Simulation summary

[r²SCAN+U] Cu2CoTeO6 (space group I2_12_12_1, #24): magnetic moment = 0.00 μB per formula unit